Simulation summary

According to r2SCAN + SOC, rhombohedral Y3Ag3SnS8 (space group R-3m) (remark: The undoped crystal's own electrons and holes change the coefficient by 10 μV/K or more up to 10¹⁹ per cm³ at 600 K and up to 10²⁰ at 900 K, and the second set's often at heavier doping and lower temperature too. Those values, of which some even have their sign reversed, hang on the gap, and on giving electrons and holes the same relaxation time. r2SCAN usually makes a gap too narrow. HSE06 gives these bands a gap of 1.05 eV) has an intrinsic charge-carrier density (n_i, 300 K) of 5.6e+15 cm^-3, an intrinsic charge-carrier density (n_i, 600 K) of 1.3e+18 cm^-3 and an intrinsic charge-carrier density (n_i, 900 K) of 1e+19 cm^-3.
At the HSE06 + SOC level, tetragonal Ag2CdSiTe4 (space group I-42m) shows an intrinsic charge-carrier density (n_i, 600 K) of 1.5e+15 cm^-3 and an intrinsic charge-carrier density (n_i, 900 K) of 7.2e+16 cm^-3.
According to r2SCAN + SOC, WMo2Se2S4 (space group P3m1) (remark: The undoped crystal's own electrons and holes change the coefficient by 10 μV/K or more up to 10¹⁹ per cm³ at 900 K, and the second set's often at heavier doping and lower temperature too. Those values hang on the gap, and on giving electrons and holes the same relaxation time. r2SCAN usually makes a gap too narrow. HSE06 gives these bands a gap of 1.08 eV) has an intrinsic charge-carrier density (n_i, 600 K) of 4.6e+16 cm^-3 and an intrinsic charge-carrier density (n_i, 900 K) of 1.1e+18 cm^-3.
According to HSE06 + SOC, tetragonal Si2BP (space group I-42d) has an intrinsic charge-carrier density (n_i, 600 K) of 5.9e+15 cm^-3 and an intrinsic charge-carrier density (n_i, 900 K) of 2.6e+17 cm^-3.
According to r2SCAN + SOC, monoclinic HgZn2Se3 (space group Cc) (remark: The undoped crystal's own electrons and holes change the coefficient by 10 μV/K or more up to 10¹⁸ per cm³ at 900 K, and the second set's often at heavier doping and lower temperature too. Those values hang on the gap, and on giving electrons and holes the same relaxation time. r2SCAN usually makes a gap too narrow. HSE06 gives these bands a gap of 1.32 eV) has an intrinsic charge-carrier density (n_i, 600 K) of 4.9e+15 cm^-3 and an intrinsic charge-carrier density (n_i, 900 K) of 1.4e+17 cm^-3.
According to r2SCAN + SOC, monoclinic zinc diarsenide (space group P21/c) (remark: The undoped crystal's own electrons and holes change the coefficient by 10 μV/K or more up to 10¹⁸ per cm³ at 600 K and up to 10¹⁹ at 900 K, and the second set's often at heavier doping and lower temperature too. Those values hang on the gap, and on giving electrons and holes the same relaxation time. r2SCAN usually makes a gap too narrow. HSE06 gives these bands a gap of 0.91 eV) has an intrinsic charge-carrier density (n_i, 300 K) of 3.3e+14 cm^-3, an intrinsic charge-carrier density (n_i, 600 K) of 1.5e+17 cm^-3 and an intrinsic charge-carrier density (n_i, 900 K) of 1.9e+18 cm^-3.
According to r2SCAN + SOC, orthorhombic Sr2MgBiSb (space group Cmc21) (remark: The undoped crystal's own electrons and holes change the coefficient by 10 μV/K or more up to 10¹⁸ per cm³ at 900 K, and the second set's often at heavier doping and lower temperature too. Those values hang on the gap, and on giving electrons and holes the same relaxation time. r2SCAN usually makes a gap too narrow. HSE06 gives these bands a gap of 0.88 eV) has an intrinsic charge-carrier density (n_i, 600 K) of 1.9e+16 cm^-3 and an intrinsic charge-carrier density (n_i, 900 K) of 4.6e+17 cm^-3.
According to r2SCAN + SOC, Sr2Cu2S3 (space group C2/m) (remark: The undoped crystal's own electrons and holes change the coefficient by 10 μV/K or more up to 10¹⁸ per cm³ at 900 K, and the second set's often at heavier doping and lower temperature too. Those values hang on the gap, and on giving electrons and holes the same relaxation time. r2SCAN usually makes a gap too narrow. HSE06 gives these bands a gap of 1.84 eV) has an intrinsic charge-carrier density (n_i, 600 K) of 6.1e+15 cm^-3 and an intrinsic charge-carrier density (n_i, 900 K) of 3.4e+17 cm^-3.
At the HSE06 + SOC level, monoclinic Cu2HgSnSe3S (space group Cm) shows an intrinsic charge-carrier density (n_i, 300 K) of 1.3e+15 cm^-3, an intrinsic charge-carrier density (n_i, 600 K) of 2.2e+17 cm^-3 and an intrinsic charge-carrier density (n_i, 900 K) of 1.7e+18 cm^-3.
According to HSE06 + SOC, orthorhombic BiCuSCl2 (space group Cmcm) has an intrinsic charge-carrier density (n_i, 600 K) of 1.1e+15 cm^-3 and an intrinsic charge-carrier density (n_i, 900 K) of 1.3e+17 cm^-3.
According to r2SCAN + SOC, monoclinic AgBi2Se3Cl (space group P21/m) (remark: The undoped crystal's own electrons and holes change the coefficient by 10 μV/K or more up to 10¹⁸ per cm³ at 600 K and up to 10¹⁹ at 900 K, and the second set's often at heavier doping and lower temperature too. Those values hang on the gap, and on giving electrons and holes the same relaxation time. r2SCAN usually makes a gap too narrow. HSE06 gives these bands a gap of 0.81 eV) has an intrinsic charge-carrier density (n_i, 300 K) of 1e+15 cm^-3, an intrinsic charge-carrier density (n_i, 600 K) of 6.1e+17 cm^-3 and an intrinsic charge-carrier density (n_i, 900 K) of 7.2e+18 cm^-3.
At the HSE06 + SOC level, monoclinic In2Sn3S7 (space group P21/m) shows an intrinsic charge-carrier density (n_i, 600 K) of 5.6e+15 cm^-3 and an intrinsic charge-carrier density (n_i, 900 K) of 3.1e+17 cm^-3.
According to HSE06 + SOC, rhombohedral molybdenum(IV) sulfide has an intrinsic charge-carrier density (n_i, 900 K) of 2.5e+16 cm^-3.
At the r2SCAN + SOC level, monoclinic Se2S (space group P21) shows an intrinsic charge-carrier density (n_i, 900 K) of 1.6e+16 cm^-3.
According to r2SCAN + SOC, orthorhombic Ca5Ga2As6 (space group Pbam) (remark: The undoped crystal's own electrons and holes change the coefficient by 10 μV/K or more up to 10¹⁹ per cm³ at 600 K and up to 10²⁰ at 900 K, and the second set's often at heavier doping and lower temperature too. Those values, of which some even have their sign reversed, hang on the gap, and on giving electrons and holes the same relaxation time. r2SCAN usually makes a gap too narrow. HSE06 gives these bands a gap of 0.69 eV) has an intrinsic charge-carrier density (n_i, 300 K) of 1.9e+16 cm^-3, an intrinsic charge-carrier density (n_i, 600 K) of 2.1e+18 cm^-3 and an intrinsic charge-carrier density (n_i, 900 K) of 1.3e+19 cm^-3.
According to r2SCAN + SOC, BaErCuS3 (space group Cmcm) has an intrinsic charge-carrier density (n_i, 900 K) of 1.8e+16 cm^-3.
According to r2SCAN + SOC, tetragonal Ba2Sr2Bi2S (space group I4/mmm) (remark: The undoped crystal's own electrons and holes change the coefficient by 10 μV/K or more up to 10¹⁸ per cm³ at 600 K and up to 10¹⁹ at 900 K, and the second set's often at heavier doping and lower temperature too. Those values hang on the gap, and on giving electrons and holes the same relaxation time. r2SCAN usually makes a gap too narrow) has an intrinsic charge-carrier density (n_i, 300 K) of 6.8e+14 cm^-3, an intrinsic charge-carrier density (n_i, 600 K) of 2.5e+17 cm^-3 and an intrinsic charge-carrier density (n_i, 900 K) of 2.5e+18 cm^-3.